DFT results

r2SCAN gives Nd2O3 [Ia-3] an electronic part of the relative permittivity (ε$_{el}$) of 3.98, a refractive index (RI) of 1.99, an optical anisotropy Δn of 0.000, a reflectance R (hν < E$_g$) of 0.110 and an optical polarizability of 10.3 Å³ per formula unit. Experiment gives it a refractive index of 1.92 (cubic, at 589 nm).

r2SCAN gives cubic V$_6$GeAs [Pm-3] a rigidity modulus of 99.1 GPa, a Young modulus of 256 GPa, a Poisson ratio of 0.29, a density of 7.15 g/cm^3, a B of 204 GPa and an A$_U$ of 0.20.

r2SCAN+U gives triclinic V$_2$O$_3$F$_3$ [P1] an n-type DOS effective mass of 4.0 m_0, a N$_C$ (300 K) of 2e+20 cm^-3, a spacing of the two lowest conduction bands in the spin channel of the CBM of 0.23 eV, an effective mass (holes) of 5.4 m_0, a m$_{dh}$* of 16 m_0 and an effective valence band density of states (300 K) of 1.6e+21 cm^-3.

r2SCAN gives the (110) surface of CaPtSi [P213] (ending in 2 Ca over CaPtSi) a WF of 2.83 eV.

r2SCAN+rVV10 predicts that BaPt(CN)4·4H2O [C2/c] has an n-type DOS effective mass of 1.8 m_0, a N$_C$ (300 K) of 6e+19 cm^-3, a splitting between the lowest and second-lowest conduction bands of 2.74 eV, an effective mass (holes) of 0.40 m_0, a m$_{dh}$* of 3.6 m_0 and an effective valence band density of states (300 K) of 1.7e+20 cm^-3.

r2SCAN with HSE06 band edges predicts that P at the Si position (P$_{\mathrm{Si}}$) in low cordierite Mg$_2$Al$_4$Si$_5$O$_{18}$ (at (0, 0, 0.25), Wyckoff 4a) has a full width at half maximum of the emission band at 300 K for hole capture at charge -1 of 0.92 eV.

r2SCAN gives tetragonal NiIrPt [P4/nmm] an absorption cross section per unit volume of a small sphere in water from 400 to 700 nm of 11 μm²/μm³ and an absorption cross section per unit volume of a small sphere in water from 700 to 1350 nm of 2.0 μm²/μm³.

r2SCAN+rVV10 predicts that a (110)-oriented surface of cubic Tl$_3$NbTe$_4$ [I-43m] (remark: may be polar) has a γ$_{surf}$ of 0.48 J/m².

r2SCAN predicts that orthorhombic Sc$_3$Mg$_4$Pd$_4$ [Immm] has a formation energy of -0.60 eV per atom.

r2SCAN gives cubic MnPtCuZn [F-43m] a reflection dip wavelength λ$_{dip}$ of 570 nm and a reflectivity at the dip of 57 %.

PBEsol+U predicts that triclinic CuV$_3$O$_8$ [P-1] has an electronic part of the relative permittivity (ε$_{el}$) of 6.21, an ε$_0$ − ε$_∞$ of 11.9, a refractive index (RI) of 2.49, an optical anisotropy Δn of 0.278, a reflectance R (hν < E$_g$) of 0.183 and an optical polarizability of 23.0 Å³ per formula unit.

HSE06 gives rhombohedral Sr$_4$PbO$_6$ [R-3c] a calculated smallest direct band-gap energy E$_g$,dir of 3.68 eV, a calculated band gap with SOC of 3.45 eV and a calculated lowest direct bandgap including spin-orbit interaction of 3.67 eV.